C6H5Cl2NaO4S [No. 14], v_Cl, Wyckoff position 4e at (0.42, 0.69, 0.92)
functional: r²SCAN+rVV10 with HSE06 band edges
remark: further charges may be stable
transition level above valence band (0/-1): 3.71 eV
transition level below conduction band (0/-1): 1.09 eV

Sn2Cd2AsP3 [No. 5], Sn_Cd
functional: hybrid DFT (HSE06)
remark: further charges may be stable
transition level above valence band (+2/+1): 0.94 eV
transition level below conduction band (+2/+1): 0.02 eV
transition level above valence band (+1/0): 0.97 eV
transition level below conduction band (+1/0): 0.00 eV

ZnTbCsSe3 [No. 63], N_Se, on the 4c site with fractional coordinates (0, 0.95, 0.25)
functional: DD-RSH-CAM
remark: further charges may be stable; 4f levels left out
transition level above valence band (+1/0): 0.27 eV
transition level below conduction band (+1/0): 3.31 eV
transition level above valence band (0/-1): 0.86 eV
transition level below conduction band (0/-1): 2.72 eV

wurtzite-stannite MgCu2SiSe4, Mg_Si
functional: r²SCAN with HSE06 band edges
transition level above valence band (0/-1): 0.10 eV
transition level below conduction band (0/-1): 2.00 eV
transition level above valence band (-1/-2): 0.47 eV
transition level below conduction band (-1/-2): 1.63 eV

GeSeS [No. 14], Al_Ge
functional: DD-RSH-CAM
remark: further charges may be stable
transition level above valence band (0/-1): 0.81 eV
transition level below conduction band (0/-1): 2.38 eV

zirconium(IV) oxide [No. 137], O_i
functional: r²SCAN with HSE06 band edges
transition level above valence band (+2/0): 1.53 eV
transition level below conduction band (+2/0): 4.18 eV
transition level above valence band (0/-2): 2.40 eV
transition level below conduction band (0/-2): 3.30 eV

InGa7N8 [Cm], Mg on In's site
functional: r²SCAN with HSE06 band edges
transition level above valence band (0/-1): 0.12 eV
transition level below conduction band (0/-1): 2.57 eV

ZnMg3Se4 [No. 215], Se_Zn
functional: hybrid DFT (HSE06)
transition level above valence band (-1/-2): 2.30 eV
transition level below conduction band (-1/-2): 0.95 eV

Ca4SiN4 [P21/c], Si on N's site, site 4e at 0.4 0.53 0.6
functional: hybrid DFT (HSE06)
remark: further charges may be stable
transition level above valence band (+2/+1): 0.63 eV
transition level below conduction band (+2/+1): 1.83 eV
transition level above valence band (+1/0): 1.48 eV
transition level below conduction band (+1/0): 0.98 eV
transition level above valence band (0/-1): 1.77 eV
transition level below conduction band (0/-1): 0.70 eV

sinoite (disilicon dinitride oxide), Ti_Si
functional: DD-RSH-CAM
transition level above valence band (0/-1): 4.80 eV
transition level below conduction band (0/-1): 3.33 eV

Ca2(Se2O5)(SeO3) [P-1], Ca vacancy, site 2i at 0.26 0.54 0.65
functional: r²SCAN with HSE06 band edges
remark: further charges may be stable
transition level above valence band (+2/0): 0.34 eV
transition level below conduction band (+2/0): 4.58 eV
transition level above valence band (-1/-2): 2.00 eV
transition level below conduction band (-1/-2): 2.92 eV

lead tetraborate [No. 31], Ge_B, site multiplicity 4, Wyckoff letter b, coordinates 0.12, 0.67, 0.49
functional: hybrid DFT (HSE06)
transition level above valence band (+1/-1): 4.04 eV
transition level below conduction band (+1/-1): 1.59 eV
transition level above valence band (-1/-3): 5.51 eV
transition level below conduction band (-1/-3): 0.12 eV